Computed values

ordered Ta₀.₄Nb₀.₆As (space group C2/m) by r2SCAN -> conventional cell volume 376.4 Å³, number of atoms in the cell 20, volume per atom 18.82 Å³
CO₂ (space group Cmce) by optB88-vdW -> volume of the conventional unit cell (Z = 4) 163.6 Å³
sodium tantalum bismuth oxide Na₂TaBiO₆ (space group R3) by r2SCAN -> cell volume V (hexagonal axes, 30 atoms) 371.5 Å³
RbO3 (space group I4/mcm) by r2SCAN -> unit-cell volume 601.3 Å³, number of formula units Z 8, volume per atom 18.79 Å³
yttrium nickel phosphide YNiP (space group P6₃/mmc) by r2SCAN -> unit cell volume 100.9 Å³, number of atoms in the cell 6
NiAs-type NbS (space group P6₃/mmc) by HSE12 -> volume of the conventional unit cell (Z = 2) 60.82 Å³
LuSb₂O₄Cl (space group P4/mmm) by BLYP+U -> conventional cell volume (8 atoms) 134.1 Å³
lanthanum palladium germanide La₃Pd₂Ge₂ (space group Immm) by r2SCAN -> volume of the unit cell (Z = 2) 357.0 Å³, volume per atom 25.50 Å³
FeCo3Al2 (space group P4/mmm) by r2SCAN -> unit cell volume (6 atoms) 68.52 Å³
LaFe7O12 (space group Im-3) by r2SCAN+U -> volume of the conventional unit cell 424.8 Å³, number of formula units Z 2
barium zinc gallium germanide BaZn₂GaGe (space group I4̄m2) by PET-MAD-S 1.6 (machine-learned potential) -> volume of the unit cell (10 atoms) 218.1 Å³
LiSnBi (space group R-3m) by PBEsol -> cell volume (hexagonal axes, 18 atoms) 487.8 Å³
Sr-Rh-Zn-In compound SrRhZnIn (space group R3m) by PET-OMAD-S (machine-learned potential) -> conventional cell volume (hexagonal axes) 283.7 Å³, number of atoms in the cell 12
V-Co-Zn compound V₃Co₄Zn (space group P4/mmm) by r2SCAN -> volume of the conventional unit cell (8 atoms) 94.64 Å³
Ca-Ag compound CaAg₅ (space group F4̄3m) by PBEsol -> unit-cell volume 461.8 Å³, number of formula units Z 4, volume per atom 19.24 Å³
B2 NiAl (space group Pm-3m) by PBE0 -> cell volume V (Z = 1) 23.52 Å³, volume per atom 11.76 Å³
samarium iron boride Sm₄Fe₃B₆ (space group C2/m) by r2SCAN -> unit cell volume (26 atoms) 373.9 Å³
Cr-Ni-Pd compound CrNi₅Pd₂ (space group I4/mmm) by r2SCAN -> unit-cell volume 191.4 Å³, number of formula units Z 2
Ta-Pd-Cu compound TaPd₂Cu₂ (space group C2/m) by r2SCAN -> cell volume V 140.0 Å³, number of formula units Z 2
NiZnSn2 (space group P-3m1) by PBE -> unit cell volume (4 atoms) 78.99 Å³
Au2CdSiTe4 (space group I-42m) by PET-OMat-S (machine-learned potential) -> unit cell volume (Z = 2) 510.0 Å³
strontium aluminum silicide SrAlSi (space group P6₃/mmc) by PBEsol -> unit-cell volume 144.8 Å³, number of formula units Z 2
TiCdCu₂S₂Se₂ (space group Fmm2) by SevenNet-l3i5 (machine-learned potential) -> cell volume V (32 atoms) 716.3 Å³
Zr-Al-Ga-Sn compound Zr₁₀AlGaSn₆ (space group P3̄1m) by PBEsol -> unit cell volume 373.8 Å³, number of formula units Z 1, volume per atom 20.77 Å³